Computed values

Calculations on Ra3TiNb2O9 [C2/m] with r2SCAN+U yield a minimum Nb–O interatomic distance of 1.98 Å, a minimum Ti–O interatomic distance of 2.09 Å and a minimum Ra–O interatomic distance of 2.90 Å.
Calculations on interstitial Nd in NdCuS2 [P21/c] with DFT-HSE06 (remark: further charges may be stable; 4f levels left out) yield a transition level ε(+3/+2) measured from the VBM of 1.43 eV, a transition level ε(+3/+2) measured down from the CBM of 0.64 eV, a transition level ε(+2/+1) measured from the VBM of 1.66 eV, a transition level ε(+2/+1) measured down from the CBM of 0.41 eV, a transition level ε(+1/0) measured from the VBM of 2.05 eV and a transition level ε(+1/0) measured down from the CBM of 0.02 eV.